formula  symmetry  case  expt.  functional  remark  result
C28H28CoN2O6  No. 2  -  -  r²SCAN+rVV10  -  volume magnetization μ0M 0.061 T
Sr(Rh0.25Ir0.75)2  No. 227  chemically disordered alloy  -  DFT (r2SCAN)  -  mixing energy -7.1 meV/atom; enthalpic interaction parameter -0.057 eV per shared site; spin magnetisation per atom 0.00 Bohr magnetons per atom; ρ 12.4 g/cm^3; relative volume deviation from Vegard's law 0.3 %
C6H4Br2O2S  No. 9  -  -  r²SCAN+rVV10  -  m*h,b 4.3 mₑ; mh* (∥ c) 11 mₑ
SbTeU2  No. 166  -  -  r²SCAN+rVV10  -  ρ 9.82 g/cm^3; E_compound − E_competing phases 5 meV/atom; cohesive energy 5.12 eV per atom; Fermi-level density of states 0.73 per eV per atom
strontium cobalt scandium sulfide (SrCoSc2S6)  No. 62  -  -  DFT (r2SCAN)  -  largest site-resolved magnetic moment 0.34 Bohr magnetons; volume magnetization μ0M 0.05 T; Fermi-level spin polarization magnitude 48 %; FM stabilisation energy against the most favourable competing order 8 meV per magnetic atom
C49 Si2Ti  No. 63  uniaxial ε_[001] = +4.5%, ε⊥ = 0  -  DFT-PBEsol  without LO-TO splitting  ω_max(Γ) 419 cm-1
C8H16Mn3N6O16  No. 2  -  -  r²SCAN+U+rVV10  -  magnetic moment 0.10 Bohr magnetons per atom
ordered RbNaSnSbBr0.5Cl0.5  No. 164  -  -  phonons at Γ and the response to a field (r²SCAN+rVV10)  -  total (electronic + ionic) dielectric constant passed to AMSET 9.6
AgAl2C2Cl8CuO2  No. 1  uniaxial ε_[010] = +1.5%, ε⊥ = 0  -  HSE06+D3(BJ)  -  theoretical energy gap 5.44 eV
promethium terbium sulfide (PmTbS3)  No. 62  -  -  r²SCAN shifted to the HSE06 gap  4f levels left out  theoretical blueshift of the absorption onset from the bandgap 0.53 eV; E_onset (direct absorption, α = 10/μm) 3.02 eV; α at 589 nm (direct transitions only) 1.0 per μm; ideal solar cell efficiency η (thickness L = 0.5 μm, direct absorption) 13.2 %
LiNbO3-type GeO3Zn  -  chromium replacing zinc, growth conditions giving the lowest defect formation energy  -  r²SCAN with HSE06 band edges  further charges may be stable  E_f(q = +4, EF = E_VBM) -4.54 eV; E_f(q = +3, EF = E_VBM) -4.35 eV; E_f(q = +2, EF = E_VBM) -3.88 eV; E_f(q = +1, EF = E_VBM) -2.81 eV
lithium cerium plutonium sulfide (Li3Ce3PuS8)  No. 166  -  -  DFT (r2SCAN)  -  magnetic moment 0.47 Bohr magnetons per atom
vanadium germanide (VGe)  No. 63  -  -  DFT (r2SCAN)  -  largest magnetic moment from the spin density integrated over an atomic sphere 1.05 Bohr magnetons
C2SiTiW2  No. 8  -  -  DFT-PBEsol  -  mean distance between the titanium site and the 6 closest atoms 2.502 Å
In2Al4As5Sb  P3m1  +1% biaxial strain in the (0001) plane  -  hybrid DFT (HSE06)  -  strain component in the direction normal to (0001) -0.457 %
TlPdInCl6  P312  -  -  r²SCAN+rVV10 shifted to the HSE06 gap  -  theoretical blueshift of the absorption onset from the bandgap 0.11 eV; E_onset (direct absorption, α = 10/μm) 3.31 eV; α at 589 nm (direct transitions only) 0.00 per μm; ideal solar cell efficiency η (thickness L = 0.5 μm, direct absorption) 8.7 %
Sr-Pt-Zn compound SrPtZn  No. 194  -  -  DFT (r2SCAN)  metallic, and in good metals electrons carry most of the heat  κe (Wiedemann–Franz, 300 K) 74 W m-1 K-1; Pugh's ratio B/G 2.53; speed of sound (longitudinal) 3.48 km s⁻¹; sound velocity vT (shear mode) 1.77 km s⁻¹; Debye sound velocity vD 1.98 km s⁻¹; T_Debye 206 K; minimum lattice thermal conductivity 0.48 W m-1 K-1
Ca-Ir-Zn-Al compound Ca2Ir2Zn3Al  No. 8  -  -  DFT (r2SCAN)  -  mean Ca Bader volume 14.2 Å^3; mean Ir Bader volume 29.8 Å^3; mean Zn Bader volume 18.3 Å^3; mean Al Bader volume 11.7 Å^3
Ca3MoO6  R-3  -  -  DFT (r2SCAN)  -  electron effective mass 1.84 mₑ
O4SSr  No. 141  lattice fixed to that of CaSO4  unstrained O4SSr (celestine): refractive index 1.624 (at 589 nm, orthorhombic)  HSE06+BSE  -  lowest direct exciton binding energy 1.174 eV; BSE refractive index at 589 nm 1.725
Ti3IrGa2  C2/c  -  -  DFT (r2SCAN)  -  imaginary dielectric function ε2 (interband only) at 0.5 eV 60; imaginary dielectric function ε2 (interband only) at 0.75 eV 46; imaginary dielectric function ε2 (interband only) at 1 eV 41; imaginary dielectric function ε2 (interband only) at 1.25 eV 36; imaginary dielectric function ε2 (interband only) at 1.5 eV 28; imaginary dielectric function ε2 (interband only) at 2 eV 25
chalcopyrite GaAs0.5P0.5  -  neutral gallium vacancy defect, gallium chemical potential at its upper limit  -  DFT (r2SCAN)  -  defect formation enthalpy ΔHf 4.23 eV
lutetium copper oxide (Lu3CuO6)  No. 2  -  -  DFT (r2SCAN)  -  electron effective mass 1.90 mₑ
TiAlGa (Ga content 25%)  No. 123  chemically disordered alloy  -  DFT (r2SCAN)  -  average magnitude of the local Ti spin moment (atomic spheres) 0.22 Bohr magnetons
yttrium iron boride (YFe2B2)  No. 139  B_Fe–Fe_B double antisite, charge: 0  -  DFT (r2SCAN)  -  formation energy of a close antisite pair 3.05 eV
h-BN  P63/mmc  B on N's site next to N on B's site  -  DFT (r2SCAN)  -  (0/1+) donor level above the valence band -0.32 eV; (2−/0) transition level above the valence band 2.43 eV
Y6As2Te3Se  C2/m  -  -  r²SCAN+rVV10  -  occupied Te 5s band center relative to the Fermi level -12.60 eV; Te 5p PDOS per atom integrated over occupied states 4.6; occupied Te 5p band center relative to the Fermi level -4.21 eV; Se 4p PDOS per atom integrated over occupied states 4.6; occupied Se 4p band center relative to the Fermi level -5.26 eV
SrCa4Mg2  Cmmm  -  -  DFT (r2SCAN)  -  N(EF) 1.14 per eV per atom
sodium iodide (NaI)  No. 225  at 300 kelvin  -  r²SCAN+rVV10  -  frequency ω at which the normalized cumulative κL reaches 50% 36 cm-1; frequency ω at which the normalized cumulative κL reaches 90% 60 cm-1
SrTeSe2  Pm  Br on Se's site, site 2c at 0.51 0.25 0.14  -  hybrid DFT (HSE06)  -  (0/1+) donor level above the valence band 0.94 eV; donor ionization energy (0/1+) 0.00 eV
ordered In1.5Ga0.5F3  No. 225  -  -  DFT (r2SCAN)  -  conduction-band density-of-states effective mass 1.8 mₑ; NC (300 K) 5.9e+19 per cm³; energy of the next conduction band above the lowest one 0.89 eV; hole effective mass 7.8 mₑ; hole DOS effective mass 15 mₑ; Nv at room temperature 1.5e+21 per cm³
Pb2CdS2Se  P-3m1  at 2 GPa  -  PET-OMat-S (machine-learned potential)  -  volume per atom 24.9 A^3/atom